First-principles data

Within HSEsol, PbMg7Cd16Se16S8 [Pm, No. 6] is found to have a cell volume V (Z = 1) of 1269 Å³.
Within WC, BaAgGe [P4/nmm, No. 129] is found to have a unit cell volume (Z = 2) of 162.1 Å³.
Within PET-OMat-S (machine-learned potential), SrAg3Ga2 [P6/mmm] is found to have a unit cell volume of 128.3 Å³ and a number of formula units Z of 1.
IrMoO5 [Amm2, No. 38] was studied in GGA-PBE, where its unit cell volume (Z = 2) equals 185.1 Å³.
LiBi2InO6 [R3, No. 146] was studied in r2SCAN meta-GGA, where its unit cell volume (hexagonal axes) equals 404.4 Å³ and its number of formula units Z equals 3.
Within r2SCAN meta-GGA, Ca3GeO4Cl2 [Pnma, No. 62] is found to have a unit cell volume (40 atoms) of 688.0 Å³.
Within r2SCAN+rVV10, half-Heusler LiCdSb is found to have a unit cell volume of 287.4 Å³ and a number of formula units Z of 4.
Ti2Mn3Al [Cmcm, No. 63] was studied in r2SCAN meta-GGA, where its unit cell volume equals 355.0 Å³ and its number of atoms in the cell equals 24.
Within r2SCAN+rVV10, ScInSb2Te6 [R3m, No. 160] is found to have a cell volume (hexagonal axes) of 955.4 Å³, a number of formula units Z of 3 and a volume per atom of 31.85 Å³.
Within GGA-PBEsol, NaCdSi [P4/nmm] is found to have a unit cell volume (Z = 2) of 134.8 Å³ and a volume per atom of 22.47 Å³.
ZrSn2Se6 [C2/m, No. 12] was studied in rev-vdW-DF2, where its unit cell volume (18 atoms) equals 481.4 Å³.
Hf3Al2B4 [R32, No. 155] was studied in r2SCAN meta-GGA, where its unit-cell volume (hexagonal axes, Z = 3) equals 334.8 Å³.
ScY3O6 [P-3m1, No. 164] was studied in GGA-PBEsol, where its unit cell volume (10 atoms) equals 143.7 Å³.
delafossite copper scandium oxide [R-3m, No. 166] was studied in HSE06 hybrid DFT, where its cell volume (hexagonal axes) equals 153.4 Å³ and its number of atoms in the cell equals 12.
Within r2SCAN+rVV10, NiRuSb2 [P21/m, No. 11] is found to have a unit cell volume (Z = 2) of 141.6 Å³.
LiBaN [P42/mmc, No. 131] was studied in GGA-PBEsol, where its cell volume V (Z = 2) equals 120.6 Å³.
RuNi2AlC [P4/mmm, No. 123] was studied in DFT-LDA, where its unit-cell volume (Z = 1) equals 54.17 Å³.
Ag3Cu2Al3 [R3m, No. 160] was studied in r2SCAN meta-GGA, where its unit-cell volume (hexagonal axes) equals 368.1 Å³, its number of formula units Z equals 3 and its volume per atom equals 15.34 Å³.
Within r2SCAN meta-GGA, CoPtCuAl3 [Cmmm, No. 65] is found to have a unit cell volume of 617.8 Å³ and a number of atoms in the cell of 48.
α-quartz SiO2 [P3221] was studied in rVV10, where its conventional cell volume (Z = 3) equals 113.5 Å³.
As2PCl [P3m1] was studied in rev-vdW-DF2, where its cell volume V equals 253.8 Å³, its number of atoms in the cell equals 12 and its volume per atom equals 21.15 Å³.
Within PET-MAD-S 1.6+D3(BJ) (machine-learned potential), Fr2Cs3NaH6 [Cm, No. 8] is found to have a unit cell volume of 687.8 Å³, a number of formula units Z of 2 and a volume per atom of 28.66 Å³.
ErGeS [P4/nmm, No. 129] was studied in GGA-PBEsol, where its unit cell volume (6 atoms) equals 120.8 Å³.
Hf3Pd2Pb3 [P-62m] was studied in GGA-PBEsol, where its unit-cell volume equals 165.8 Å³, its number of atoms in the cell equals 8 and its volume per atom equals 20.73 Å³.
BaNiPu2N4 [Cmcm] was studied in r2SCAN meta-GGA, where its cell volume V (32 atoms) equals 483.5 Å³.
Pb6S2SeTe3 [C2/m] was studied in r2SCAN meta-GGA, where its cell volume V (24 atoms) equals 745.5 Å³ and its volume per atom equals 31.06 Å³.
Within SCAN, Li2MgPb [Fm-3m, No. 225] is found to have a unit cell volume (16 atoms) of 305.5 Å³.
Within r2SCAN meta-GGA, Hf4PtN2 [Cmcm, No. 63] is found to have a unit cell volume of 424.8 Å³ and a number of formula units Z of 4.
Ta2As3P [P1, No. 1] was studied in HISS, where its unit cell volume equals 102.5 Å³, its number of formula units Z equals 1 and its volume per atom equals 17.08 Å³.
Within r2SCAN meta-GGA, Ta4FeAl [P4/mcc] is found to have a cell volume V of 198.8 Å³ and a number of atoms in the cell of 12.
Within HSE06 hybrid DFT, Sr4Zn [I4/mmm, No. 139] is found to have a volume of the conventional unit cell of 459.2 Å³, a number of formula units Z of 2 and a volume per atom of 45.92 Å³.
La6BiSe4 [Cmcm] was studied in r2SCAN+rVV10, where its unit cell volume (Z = 4) equals 1343 Å³.